DFT results

Formula, Symmetry, Method, Remark, Result
Sr3TiO5, I4/mcm, DFT (r2SCAN), -, unit-cell volume (36 atoms) 544.7 Å³
Cd3 Se1 Te2, P3m1, DFT-PBE, -, unit cell volume (Z = 1) 204.2 Å³
CdAlSbS, R3m, r²SCAN+rVV10, -, "cell volume (hexagonal axes, 12 atoms) 323.9 Å³; volume per atom 26.99 Å³"
As1 K1 S2, P-3m1, BEEF-vdW, -, conventional cell volume 96.39 Å³; number of atoms in the cell 4
Al1 La2 Mn1 O6, P4/mmm, SevenNet-0 (machine-learned potential), -, cell volume 117.0 Å³; number of atoms in the cell 10
Co1 Fe6 W1, Fmmm, DFT (LDA), doubtful, unit cell volume 331.6 Å³; number of formula units Z 4
Al1 N4 Sc2 Y1, Pmmm, DFT (LDA), -, volume of the unit cell 88.68 Å³; number of formula units Z 1
Hf1 N6 Ta2 Zr3, P-6m2, hybrid DFT (HSE06), -, unit cell volume 135.6 Å³; number of formula units Z 1
Ag1 Cu1 Sr2, P4/mmm, MS2, -, conventional cell volume 111.7 Å³; number of atoms in the cell 4; volume per atom 27.93 Å³
Mg1 O2 Zn1, Pmn2_1, PBEsol+U, -, volume of the conventional unit cell 92.05 Å³; number of formula units Z 2
Cl10 Cr2 F2 K1 Tl3 V2, P1, DFT (r2SCAN), -, unit cell volume (Z = 1) 492.2 Å³
ordered Si0.5Sn0.5, P6_3mc, DFT-PBE, -, volume of the unit cell (4 atoms) 111.5 Å³
Sc4AgCu, P4/mmm, PET-OMat-S (machine-learned potential), -, volume of the conventional unit cell 125.7 Å³; number of formula units Z 1
ZrTi4N5, I4/m, GFN1-xTB (tight binding), -, volume of the unit cell (20 atoms) 186.7 Å³; volume per atom 9.335 Å³
As1 In4 P3, Cc, DFT-PBE, -, volume of the conventional unit cell 868.8 Å³; number of formula units Z 4
NiSiP, F-43m, r²SCAN+rVV10, -, conventional cell volume (12 atoms) 162.5 Å³; volume per atom 13.54 Å³
B1 H1 P1, P6_3mc, DFT (r2SCAN), -, cell volume (36 atoms) 423.7 Å³
As2 Ga1 In3 Sb2, Cm, DFT-PBEsol, -, unit cell volume 474.9 Å³; number of atoms in the cell 16
MnTiO3, R3c, r²SCAN+U, -, unit-cell volume (hexagonal axes) 323.1 Å³; number of atoms in the cell 30
O5 Ta2, C2, DFT (r2SCAN), -, conventional cell volume (14 atoms) 157.1 Å³
Li4HF3, Pm-3m, PET-MAD-S 1.6+D3(BJ) (machine-learned potential), -, unit cell volume 62.14 Å³; number of formula units Z 1; volume per atom 7.768 Å³
LiMnPO4·3H2O, P3, r²SCAN+U+rVV10, -, volume of the unit cell (16 atoms) 127.2 Å³
Bi1 Rb1 Sn1, P6_3mc, hybrid DFT (HSE06), -, unit cell volume 247.7 Å³; number of atoms in the cell 6
Ba2LaTaO6, P21/c, DFT-PBEsol, -, unit cell volume (20 atoms) 316.9 Å³